First-principles data

[r²SCAN] Sr2YRhO6 [P21/c]: volume magnetization μ_0M = 0.17 T, P(E_F) = -100 %
[HSE] bismuth gallium oxide BiGaO3 [Pmc21], (010)-oriented surface, 5.9 Å thick film: E_surf = 0.99 J m-2
[HSE] Ca3As2 [P-3m1], (10-11) surface, ending in Ca over As, from the bulk band edges: E_vac − E_CBM = 1.35 eV
[r²SCAN] Tb2Cu(SO4)2(TeO3)2 [P-1] (remark: 4f levels left out): energy above the ground-state hull = 0.0 meV/atom, calculated density = 5.45 g cm⁻³, total moment (4f moments not included) = 0.00 μB per formula unit, energy of formation including the spin-orbit interaction = -1.986 eV/atom